DFT results

Formula; Symmetry; Method; Remark; Net moment [μB per formula unit]
YBi3O6; P-1; r2SCAN+U; -; 0.00
Mg2Ga2Te5; C2; DFT-HSE06; -; 0.00
LiGaSn; F-43m; DFT-PBE; -; 0.00
Pt4InSn; Amm2; DFT-r2SCAN; -; 0.00
Sc4GeTe4; Ibam; r2SCAN+rVV10; -; 0.00
niobium diselenide (NbSe2); P-62c; r2SCAN+rVV10; the magnetic order is undecided; 0.89
Ni3Pd; P-3m1; DFT-PBE; another spin order may be lower; 2.27
CsNaNpBr6; P-31c; r2SCAN+U; -; 3.00
V2RhPd2Pt; Pmc21; DFT-r2SCAN; -; 0.00
LiMo3N4; Pc; DFT-r2SCAN; -; 0.00
SrHg2In; Fm-3m; r2SCAN+rVV10; -; 0.00
Sn14Te13S; R3; HSEsol; -; 0.00